Task: estimate the r2SCAN result for antifluorite Mg₂Pb.
Answer: averaged Mg self-IFC 54 N/m and averaged Pb self-IFC 90 N/m

Task: estimate the HSE06 result for Ru₂ZnGa₄Ge in P4₂/m, tetragonal.
Answer: enthalpy of formation -0.42 eV atom⁻¹

Task: estimate the r2SCAN+U result for Ca₂NpO₅ in C2/c, monoclinic.
Answer: enthalpy of formation -3.26 eV atom⁻¹

Q: What does r2SCAN+SOC give for NaCuHfSe₂S in Cmcm, orthorhombic?
A: The Eg (r2SCAN+SOC) is 0.68 eV.